* (C4H8S2)(Br2) (space group C2/m): DD-r2SCANH with spin-orbit coupling minimum direct energy gap less the fundamental gap with the dielectric-dependent hybrid DD-r²SCANH 0.06 eV
* zinc-blende AlP: hybrid DFT (HSE06) calculated E<sub>g</sub> 2.3 eV; vs observed: band gap 2.5 eV (0 K)
* Gd2LuFeO6 (space group P21/c): DFT (r2SCAN) largest atomic magnetic moment 6.85 μ_B, μ<sub>0M</sub> 0.00 T, energy by which FM order is favored over the best competing order -8 meV per magnetic atom
* Zr4InC3 (space group R-3m): phonons alone in PBEsol, at 300 K electron λ<sub>mfp</sub>(300 K) 13.3 nm
* L12 Al<sub>3</sub>Sc: DFT (PBEsol) λ 0.193, electron mean free path at 300 K 22.16 nm
* L12 AgAu<sub>3</sub>: DFT (LDA) average band velocity magnitude at E<sub>F</sub> 9.415 10⁵ m/s
* Cu<sub>3</sub>TaSr<sub>2</sub>P<sub>4</sub> (space group P-3m1, no. 164): r2SCAN+rVV10 net magnetic moment μ 0.0 μ_B/atom
* Al<sub>2</sub>Ru<sub>3</sub>Cu (space group P-3m1, no. 164): DFT (PBEsol) lowest zone-centre optic mode frequency (negative when imaginary) 132.4 1/cm, phonon resistivity ρ<sub>ph</sub> perpendicular to c at T = 300 K 24.47 μΩ-cm, c-axis electron-phonon resistivity at 300 K 32.92 μΩ-cm, λ 0.503, electron mean free path at 300 K 3.278 nm
* HgSe (space group I4<sub>1</sub>/acd, no. 142): r2SCAN+rVV10 heat of formation -0.2 eV per atom; vs observed: HgSe (α, F-43m): formation enthalpy -58 kJ/mol (298 K, average of high-temperature measurements, third law vapour pressure)
* CuAu-ordered AlGaAs<sub>2</sub>: HSE06@PBE calculated lowest direct band-gap energy E<sub>dir</sub> 1.807 eV
* RhIr (space group P4/mmm, no. 123): DFT (LDA) polycrystalline transverse sound velocity 3.458 km/s, Debye temperature derived from elastic moduli 479.6 K
* rock-salt SnSb: DFT (PBEsol) bulk modulus B 60 GPa
* Ta3NbC4 (space group P4/mmm): DFT (PBEsol) calculated E<sub>g</sub> 0.0 eV
* AuHfGe (space group I4/mmm, no. 139): DFT (PBEsol) average volume per atom 18 Å^3/atom
* alpha-SnSe: r2SCAN+rVV10 mode-averaged longitudinal polar-optical phonon energy 22 meV, static dielectric constant used in the polaron calculation 30.5
* MoMn<sub>2</sub>MgO<sub>6</sub> (space group R3, no. 146): DFT (r2SCAN) heat of formation -2.2 eV per atom